Calculated properties

| Formula | Symmetry | Method | Result |
|---|---|---|---|
| MgNi3Pd4 | P4/mmm, no. 123 | r2SCAN | unit cell volume (Z = 2) 215.0 Å³; volume per atom 13.44 Å³ |
| Ti3ZrO | Pm-3m, no. 221 | r2SCAN | unit cell volume 76.51 Å³; number of formula units Z 1; volume per atom 15.30 Å³ |
| Ag3SbO3 | Cmc21, no. 36 | r2SCAN+rVV10 | unit cell volume (Z = 8) 841.1 Å³; volume per atom 15.02 Å³ |
| ordered Cs0.25Na0.25K0.5I | P2/m, no. 10 | HSE06 | unit cell volume (8 atoms) 373.1 Å³ |
| KLaTi2O6 | C2/m | r2SCAN+D3(BJ)-ATM | unit cell volume 335.9 Å³; number of atoms in the cell 20 |
| Mg2SnSiP4 | I-42m, no. 121 | r2SCANh | unit cell volume 361.6 Å³; number of formula units Z 2 |
| wurtzite SnC | P63mc | PET-OMAD-S (machine-learned potential) | unit cell volume (4 atoms) 63.78 Å³ |
| SnGe3Si6 | I-4m2, no. 119 | r2SCAN+rVV10+SOC | unit cell volume 439.7 Å³; number of formula units Z 2; volume per atom 21.99 Å³ |
| CsBa7Ni9Ru3Zn4GeAs15 | Pmm2 | r2SCAN | unit cell volume 859.2 Å³; number of formula units Z 1 |
| BaMgCO3F2 | P63/m | PBEsol | unit cell volume 196.6 Å³; number of atoms in the cell 16 |
| Ga3Pt2 | P-3m1 | PET-MAD-S 1.6 (machine-learned potential) | unit cell volume 81.95 Å³; number of atoms in the cell 5; volume per atom 16.39 Å³ |
| magnesium orthogermanate | P-3m1, no. 164 | PBEsol | unit cell volume 154.1 Å³; number of atoms in the cell 14; volume per atom 11.01 Å³ |
| ZrPt5As | P4/mmm, no. 123 | PBEsol | unit cell volume 114.4 Å³; number of atoms in the cell 7 |
| LiLa2AgO2Se2 | P-4m2 | r2SCAN | unit cell volume (Z = 1) 156.7 Å³ |
| lutetium trifluoride | P63/m, no. 176 | PET-OMat-S+D3(BJ) (machine-learned potential) | unit cell volume 98.70 Å³; number of formula units Z 2 |
| ordered Hf0.5Ti0.5GeO4 | I-4, no. 82 | vdW-DF2 | unit cell volume (24 atoms) 257.8 Å³; volume per atom 10.74 Å³ |